Calculated properties

| Compound | Space group | Functional | Remark | Total magnetic moment [μB/formula unit] |
|---|---|---|---|---|
| Pb3V2O8 (lead(II) orthovanadate) | C2/c, no. 15 | r2SCAN+rVV10 | - | 0.00 |
| Co4Ni6CuRu | I4/mmm | r2SCAN meta-GGA | another spin order may be lower | 13.41 |
| MgPoF6 | R-3, no. 148 | DFT (PBEsol) | - | 0.00 |
| CsCl-type ScCd | - | DFT (PBE) | - | 0.00 |
| ThIn | P4/mmm, no. 123 | r2SCAN meta-GGA | - | 0.00 |
| Ra2CrTaO6 | Fm-3m, no. 225 | r2SCAN+U | - | 0.00 |
| NaCrO2 | C2/m | r2SCAN meta-GGA | - | 0.00 |
| Mn3Fe5 | Im-3m | DFT (PBE) | another spin order may be lower | 13.77 |
| BaYbIn4 | P-6m2, no. 187 | DFT (PBE) | - | 0.00 |
| CaY2Se4 | R-3m, no. 166 | HSE06+D3 | - | 0.00 |
| Zr16Nb3N19 | R-3 | r2SCAN meta-GGA | - | 0.00 |
| Li5MgSi2 | P-4m2, no. 115 | r2SCAN meta-GGA | - | 0.00 |
| VTi2ZrN4 | P2/m, no. 10 | DFT (PBE) | another spin order may be lower | 0.86 |
| FeTe2O5Br | P21/c | revPBE+D3 | D3 may have made this false; in its own antiferromagnetic order | 0.00 |
| LiTlReCl6 | P-31c, no. 163 | r2SCAN+rVV10 | - | 0.00 |
| MgPdF4 | I4/mcm, no. 140 | r2SCAN meta-GGA | - | 0.00 |
| Bi2O3 (bismuth sesquioxide) | Fdd2, no. 43 | r2SCAN meta-GGA | - | 0.00 |
| HgPt3O6 | Cmmm, no. 65 | r2SCAN meta-GGA | - | 0.00 |
| Ac2PdHg | Amm2, no. 38 | r2SCAN meta-GGA | - | 0.00 |
| NdNiGe | Pnma, no. 62 | r2SCAN meta-GGA | 4f moments left out | 0.00 |
| half-Heusler magnesium silver antimonide | - | r2SCAN+rVV10 | - | 0.00 |
| Ir3PtNi2 | P3m1 | HSE06 hybrid DFT | doubtful: the cells may be in different spin or electronic states, so their differences needn't come from the stated change; another spin order may be lower | 2.86 |
| Ga8BiAs7 | F-43m | r2SCAN meta-GGA | - | 0.00 |
| Ni2PtS4 | Imma, no. 74 | r2SCAN meta-GGA | - | 0.00 |
| Zr2BeB3 | P6/mmm, no. 191 | r2SCAN meta-GGA | - | 0.00 |
| Eu3BO6 | Cmc2_1, no. 36 | r2SCAN meta-GGA | - | 18.0 |
| ScZrPt6 | R-3m | r2SCAN meta-GGA | - | 0.00 |
| CoSnSi2 | Pmmn, no. 59 | r2SCAN meta-GGA | - | 0.00 |
| BiSc2O2 | I4/mmm, no. 139 | r2SCAN meta-GGA | - | 0.00 |
| Zr2TiRh3 | Immm, no. 71 | r2SCAN meta-GGA | - | 0.00 |
| CrTiCoSi | F-43m, no. 216 | r2SCAN meta-GGA | doubtful: the run may have ended in a false, metastable or unconverged electronic or spin state; another spin order may be lower | 4.88 |
| TbPtP | F-43m, no. 216 | PBEsol+U+SOC | another spin order may be lower | 5.94 |